Computed values

Crystal; Space group; Functional; Result
intermetallic MoCr₄; I4/m; r²SCAN; "average Mo Bader charge -0.44 e; average Cr Bader charge 0.11 e"
lithium cobalt oxide Li₅Co₃O₈; P1; r2SCAN+U; "average Li Bader charge 0.90 e; average Co Bader charge 1.60 e; average O Bader charge -1.16 e"
Sr2MgNi16; R3m; r²SCAN; "average Sr Bader charge 1.30 e; average Mg Bader charge 1.59 e; average Ni Bader charge -0.26 e"
CsH₄I₃; C2/m; r2SCAN+rVV10; "average Cs Bader charge 0.83 e; average H Bader charge -0.01 e; average I Bader charge -0.27 e"